First-principles data

Au1 Pt8 Y3 (R3m, no. 160) by r2SCAN meta-GGA -> atomic volume 18 Å³/atom
Ca1 O1 Se2 V1 (C2/m, no. 12) by r2SCAN meta-GGA (remark: without LO-TO splitting) -> highest phonon wavenumber at q = 0 (without LO–TO splitting) 676 cm^-1
Ca2 Ir1 Rh1 Sn4 (Amm2, no. 38) by r2SCAN meta-GGA -> average Bader volume of Ca 14.0 Å³, average Bader volume of Rh 23.2 Å³, average Bader volume of Ir 26.4 Å³, average Bader volume of Sn 25.1 Å³
Ag1 As2 F12 (P-1, no. 2) by r2SCAN+rVV10 -> me* 13.00 mₑ
Bi1 Br6 Dy1 (C2, no. 5) by HSE06 hybrid DFT (remark: 4f levels left out) -> theoretical smallest direct band-gap energy Eg,dir 4.44 eV
AgSn4Se5 (I4/m) by r2SCAN+rVV10 -> principal component of the electric field gradient at the silver site -1.11 ×10²¹ V/m², EFG asymmetry parameter η at the Ag site 0.00, principal component of the electric field gradient at the tin site 1.20 ×10²¹ V/m², EFG asymmetry parameter η at the Sn site 0.07
Mg2 Sr1 Zn3 (Cmcm, no. 63) by r2SCAN meta-GGA -> ε″ (interband, 0.5 eV) 77, ε″ (interband, 0.75 eV) 59, ε″ (interband, 1 eV) 48, ε″ (interband, 1.25 eV) 36, ε″ (interband, 1.5 eV) 27, ε″ (interband, 2 eV) 22
Al1 Br6 Cs2 Li1 (Fm-3m, no. 225) by r2SCAN+rVV10 -> distance between the nearest aluminum and bromine atoms 2.52 Å, distance between the nearest lithium and bromine atoms 2.77 Å, distance between the nearest cesium and bromine atoms 3.74 Å
La2 Y3 (Pnma, no. 62) by r2SCAN meta-GGA -> ΔEf 0.1 eV/atom
RbK2Na6Sb3 (P-3m1) by evGW0 from r2SCAN -> minimum vertical QP gap in eigenvalue-only self-consistent GW with fixed W (evGW0) 2.12 eV
As2 Cs2 K2 Zn1 (R-3m, no. 166), on the lattice of Cs2K2ZnSb2 by r2SCAN meta-GGA -> softest optical mode frequency at q = 0 (negative if unstable) 33.48 cm^-1
C19H17NS2 (P-1, no. 2) by r2SCAN+rVV10 -> convex hull distance ΔE_hull 171 meV/atom, atomization energy per atom 5.05 eV/atom, volumetric mass density 1.38 g/cc
ordered Mg0.5Cd0.5Se (Cm, no. 8) by r2SCAN meta-GGA -> theoretical band gap Eg 2.0 eV
Cs1 Te3 V1 (C222_1, no. 20), on the lattice of CsVSe3 by GGA-PBEsol -> softest optical mode frequency at q = 0 (negative if unstable) 38.36 cm^-1
O1 Zn1 (R3m, no. 160) by r2SCAN meta-GGA (remark: doubtful) -> total (electronic + ionic) dielectric constant 9; vs experimental value: O1 Zn1 (wurtzite, P63mc): static permittivity 9
Ag1 Ca1 Sn1 (P-6m2, no. 187) by r2SCAN meta-GGA -> principal component of the electric field gradient at the tin site 19.8 ×10²¹ V/m², EFG asymmetry parameter η at the Sn site 0.00